{"compound": "KCu4S3", "space_group": "P4/mmm", "system": "Ba substituting for K, 1 in 4", "method": "HSE", "remark": "doubtful: it includes the strain energy of another functional's geometry", "substitution energy E_sub [eV]": -2.58}